{"formula": "amorphous SnO2", "case": "interstitial Mg", "xc": "HSE06 hybrid DFT", "remark": "this method failed its lab check; a learned potential made the glass; only 3 of 6 sites gave a value; often metastable; the carrier often lies away from the defect", "CTL standard deviation across sites, (+2/+1), relative to E_VBM [eV]": 0.28, "CTL standard deviation across sites, (+2/0), relative to E_VBM [eV]": 0.15}
{"formula": "GaAs/In₀.₈₁₂₅Ga₀.₁₈₇₅As₀.₀₆₂₅P₀.₉₃₇₅ interface, coherently strained to (001)-oriented GaAs", "xc": "HSE06 with spin–orbit coupling", "CBO (In₀.₈₁₂₅Ga₀.₁₈₇₅As₀.₀₆₂₅P₀.₉₃₇₅ relative to GaAs) [eV]": -0.102, "VBO (GaAs relative to In₀.₈₁₂₅Ga₀.₁₈₇₅As₀.₀₆₂₅P₀.₉₃₇₅) [eV]": 0.294, "calculated band gap of GaAs [eV]": 1.30, "calculated band gap of In₀.₈₁₂₅Ga₀.₁₈₇₅As₀.₀₆₂₅P₀.₉₃₇₅ [eV]": 1.50}
{"formula": "Ge₃Te₂Se", "sg": "C2/m, No. 12", "case": "p-type conduction", "xc": "HSE06 with spin–orbit coupling", "peak relaxation-time-normalized power factor at 300 K with S at least 100 μV K⁻¹ in absolute value [×10¹⁰ W/(m K² s)]": 5.5}
{"formula": "C₂₆H₃₀N₄S₄", "sg": "P1̄, No. 2", "xc": "r2SCAN+rVV10", "energy above hull (E_hull) [meV atom⁻¹]": 143, "cohesion energy [eV/atom]": 4.78, "calculated density [g/cm3]": 1.45}